Computed values

Na2InAsIBr5 in P1 / PET-MAD-S 1.6 (machine-learned potential) / wavenumber of the lowest-lying optical phonon at the Brillouin zone centre (negative if imaginary): 30.38 cm-1
ScMoN2 in P63/mmc / r2SCAN / D<sub>calc</sub>: 6.71 g/cc / cohesive energy of the solid: 6.04 eV per atom / Fermi-level density of states: 0.761 per eV per atom
La<sub>3</sub>Ge in I4/mmm, tetragonal, in the La<sub>3</sub>Sn lattice / r2SCAN / ρ × λ parallel to the c axis: 15.46 10⁻¹⁶ Ω m²
MgHfWO<sub>6</sub> in P4<sub>2</sub>nm, tetragonal, 600 K / r2SCAN / phonon thermal conductivity: 3.1 W m⁻¹ K⁻¹ / lattice contribution to thermal conductivity in the isotopically pure limit: 3.1 W m⁻¹ K⁻¹ / lattice thermal conductivity at a grain size of 100 nm: 2.5 W m⁻¹ K⁻¹ / lattice thermal diffusivity (D<sub>lat</sub>): 0.93 mm²/s / heat capacity at constant volume (C<sub>v</sub>): 3.30 MJ/(m³ K) / specific-heat-weighted anharmonic phonon linewidth in percent of frequency: 6.0
Pd<sub>3</sub>CuIn<sub>2</sub> in P4/mmm, tetragonal / r2SCAN / first-neighbor distance r(Pd–Cu): 2.68 angstrom / first-neighbor distance r(Pd–In): 2.75 angstrom
ZrHg<sub>3</sub> in Pm-3m, cubic / r2SCAN / EPC constant λ: 0.63 / Σλ_ν/λ for the three lowest phonon branches (ν = 1–3): 30 % / superconducting T<sub>c</sub>: 1.6 K / superconducting Tc from anisotropic theory: 1.9 K / superconducting transition temperature from the McMillan formula: 1.8 K / superconducting transition temperature from the Allen–Dynes formula: 1.9 K; vs lab value: superconducting temperature 3.28 K
ordered Zr<sub>0.25</sub>Ti<sub>0.75</sub>As in P3m1, trigonal / r2SCAN / first-neighbor distance r(Ti–As): 2.53 angstrom / first-neighbor distance r(Zr–As): 2.67 angstrom
C9H7NS in P212121 / r²SCAN+rVV10 / m*<sub>DOS</sub> (electrons): 9.1 mₑ / effective density of states at the conduction band edge at 300 K: 6.9e+20 cm^-3 / gap to the next-higher conduction band: 0.00 eV / hole effective mass: 20 mₑ / hole density-of-states effective mass: 17 mₑ / N<sub>V</sub> (300 K): 1.8e+21 cm^-3
BaP2TeO8 in C2/m / r2SCAN / E above hull: 49 meV atom⁻¹ / cohesive energy of the solid: 5.10 eV per atom / D<sub>calc</sub>: 4.21 g/cc / DFT+SOC formation energy: -2.277 eV per atom
TlCrS<sub>2</sub> in P2<sub>1</sub>/m, monoclinic / r2SCAN / first-neighbor distance r(Cr–S): 2.41 angstrom / first-neighbor distance r(Tl–S): 2.94 angstrom
AcFePoO<sub>6</sub> in P-31c, trigonal / HSE06 / computed minimum direct energy gap: 2.68 eV / computed band gap including spin-orbit coupling: 2.60 eV
Sb<sub>3</sub>AsTe<sub>6</sub> in P2<sub>1</sub>/m, monoclinic, (10-1) surface plane, Te-terminated, with Sb beneath, from the bulk band edges / r²SCAN+rVV10 / surface electron affinity: 4.7 eV
Ni3Pd4Ag in P4/mmm, double counting: fixed, bands: pbesol, kelvin: 600 / PBEsol+DMFT at 600 K with a fixed double counting / DMFT magnetic-ion character of the band-edge states (lesser of the two edge values, 0 if there is no gap or a broad band defines it): 0.00 %
In<sub>3</sub>AlNAs<sub>3</sub> in P3m1, trigonal, +1.2% equibiaxial strain in (0001) / PBEsol / average volume per atom: 24 Å3/atom
Sr<sub>2</sub>Cu<sub>2</sub>Zn in Immm, orthorhombic / r2SCAN / formation energy from the elements: -0.1 eV per atom
RbSb in P21/c / HSE06 / computed band-gap energy: 1.2 eV; vs lab value: RbSb (phase not stated): band gap 0.88 eV
C<sub>6</sub>H<sub>11</sub>N<sub>2</sub>O<sub>4</sub>P in C222<sub>1</sub>, orthorhombic / r²SCAN+rVV10 / average QTAIM charge of C: 0.68 e / average QTAIM charge of H: 0.07 e / average QTAIM charge of P: 3.51 e / average QTAIM charge of O: -1.29 e / average QTAIM charge of N: -1.62 e
SrHf2S4 in Cmcm / r2SCAN / R at λ = 450 nm: 23 % / R at λ = 550 nm: 26 % / R at λ = 633 nm: 23 % / R at λ = 650 nm: 24 %
Ni<sub>2</sub>InGe in P2<sub>1</sub>/m, monoclinic / r2SCAN / Im ε<sub>inter</sub> at ħω = 3 eV: 13 / Im ε<sub>inter</sub> at ħω = 5 eV: 8.6
CaZrBi2 in R-3m / r²SCAN+rVV10 / Re ε<sub>r</sub> at 633 nm wavelength: 5.3 / ε<sub>2</sub> at 633 nm: 7.9
indium β-alumina (InAl<sub>11</sub>O<sub>17</sub>), 300 K / r2SCAN / median mean free path of heat-carrying phonons: 19 nm / median velocity of the phonons responsible for heat conduction: 4.9 km s⁻¹ / median lifetime of heat-carrying phonons: 4.0 ps
Zr<sub>3</sub>ZnO in Cmcm, orthorhombic, (110) surface plane, 6.5-Å-thick slab / r2SCAN / avg. NN distance r<sub>NN</sub>: 2.303 angstrom / film thickness measured between the outermost atomic centers: 5.229 angstrom / shortest interatomic distance: 2.122 angstrom
MgNiO<sub>2</sub> in I4<sub>1</sub>/amd, tetragonal / r²SCAN+U / bulk modulus B<sub>0</sub>: 189 GPa
GeSi<sub>2</sub>P<sub>4</sub> in P-42m, tetragonal / r2SCAN / average QTAIM charge of Ge: 0.70 e / average QTAIM charge of Si: 1.96 e / average QTAIM charge of P: -1.16 e